First-principles data

DFT-HSE06 gives neutral interstitial nitrogen (N(i)) in TaFe4Zn [No. 216] (24-atom cell) a DOS near E_F (about ±0.4 eV) of 0.461 states/eV per atom, a DOS spin polarization near E_F of -23.58 %, a net spin magnetic moment per cell of 35.56 μB and a maximum spin magnetic moment on a single atom of 2.904 μB.
DFT-r2SCAN gives the (110) facet of Dy2NiSn6 [No. 65] (Sn-terminated, with Dy beneath) a direction-averaged surface stress (tensile positive) of 1.4 N/m.
DFT-PBEsol predicts that Zr3Ti6CN2 [No. 12] (+2.4% biaxial strain in the (001) plane) has a volume of 15 Å³ per atom.
DFT-r2SCAN gives CaAu9Bi2 [P63/mmc] a CIE L* of 79, a CIELAB a* (+ red, − green) of 0.00, a CIELAB yellow-blue coordinate b* of 4 and a chroma in the CIE L*a*b* colour space of 4.
derived from HSE06, and from the study of self-trapping (r2SCAN+rVV10, with the carrier's self-interaction removed), with any spin-orbit correction gives KTeOF5 [No. 1] a computed energy gap, corrected for any spin-orbit coupling, minus the depth of the self-trapped hole (STH) state measured from the VBM of 1.92 eV.
r2SCAN and r2SCAN+rVV10 gives Sr3Mg2Cu2Sb4 [P-3m1] a highest polar longitudinal optical phonon frequency of 267 cm-1.
DFT-HSE06 gives the (101) facet of BaZnSe2 [No. 84] (8.5 Å film) a γ_surf of 0.3 J/m².
r2SCAN+rVV10 gives CsNaMg2Sb2 [No. 99] a ΔE_f of -0.7 eV/atom.
PET-OMat-S (machine-learned potential) gives CoPtCu5 [No. 8] (+1% biaxial strain in the (001) plane) a volume of 12 Å³ per atom.
r2SCAN+rVV10 gives CuAuTe2 [C2/m] (remark: elastically unstable) a C11 of 40.6 GPa, a C12 of 13.2 GPa, a C13 of 28.1 GPa, a C22 of 102 GPa, a C23 of 31.5 GPa and a C33 of 70.7 GPa.
DFT-r2SCAN predicts that Ba2CuO2Br [No. 166] has a lowest zone-centre optic mode frequency (negative when imaginary) of 44.83 cm-1, an orientation-averaged phonon thermal conductivity at 300 K of 4.235 W m-1 K-1, a lattice thermal conductivity perpendicular to the c axis at 300 K of 4.552 W m-1 K-1, a κ_L along the c axis at 300 K of 3.600 W m-1 K-1 and an average lattice thermal conductivity of the isotopically pure crystal at 300 K of 4.270 W m-1 K-1.
DFT-r2SCAN predicts that the (11-21) surface of MnPdGe [P-62m] has a γ_surf of 1.1 J/m².